Simulation summary

r²SCAN predicts that Mg6Pt5Ga (No. 71) has an E_above_hull of 68 meV per atom, an energy of cohesion of 4.24 eV atom⁻¹, an electronic density of states at the Fermi level N(EF) of 0.28 per eV per atom, an unrenormalized Sommerfeld coefficient γ0 of 7.8 mJ/(mol K²), a calculated density of 10.41 g cm⁻³ and a ΔEf with SOC of -0.746 eV atom⁻¹.